r2SCAN+rVV10 gives a Bi3AsTe2(131) slab (C2/c, #15) a surface formation energy of 0.3 J/m^2. r²SCAN predicts that a Sc2Hf3Si3C(10-12) slab (P6_3/mcm, #193) has a surface formation energy of 1.8 J/m^2. r²SCAN predicts that a SrCdSi2P4(100) slab (I-4, #82) has a surface formation energy of 0.7 J/m^2. r²SCAN predicts that a Ni3PtSi4(011) slab (P2_1/m, #11) (spin polarisation off) has a surface formation energy of 1.8 J/m^2.